Calculated properties

When Pa$_{2}$Eu$_{2}$O$_{7}$ (No. 227) is calculated with DFT (r2SCAN) (remark: the magnetic order is undecided), the net magnetization is 1.18 μB per atom.
We ran r2SCAN+rVV10 on Hg$_{19}$Cs$_{5}$ (No. 87) and found that its net magnetization is 0.00 μB per atom.
We ran vdW-DF-cx+SOC on the (100) Fe$_{2}$USi$_{2}$ surface (No. 139) (3.9 Å film) and found that its net magnetization is 0.00 μB per atom.
When AlY$_{2}$LaO$_{6}$ (No. 36) is calculated with DFT (r2SCAN), the net magnetization is 0.00 μB per atom.
We ran r2SCAN+rVV10 on ZrYSb (No. 139) and found that its net magnetization is 0.11 μB per atom.
We ran r2SCAN+rVV10 on MgCu$_{2}$Se$_{6}$ (No. 58) and found that its net magnetization is 0.00 μB per atom.
We ran HSE06+D3 on Si$_{2}$S (No. 194) and found that its net magnetization is 0.00 μB per atom.
When Co$_{3}$Mn$_{2}$Si (No. 65) is calculated with DFT (r2SCAN), the net magnetization is 1.52 μB per atom.
We ran DFT (r2SCAN) on TiHfCuS$_{4}$ (No. 74) and found that its net magnetization is 0.01 μB per atom.
When skutterudite Ru$_{4}$CeAs$_{12}$ is calculated with DFT (r2SCAN), the net magnetization is 0.00 μB per atom.
We ran r2SCAN+rVV10 on Mg$_{3}$O$_{2}$Se (No. 139) and found that its net magnetization is 0.00 μB per atom.
When Cu$_{3}$Rb$_{2}$F$_{8}$ (No. 12) is calculated with r2SCAN+U, the net magnetization is 0.23 μB per atom.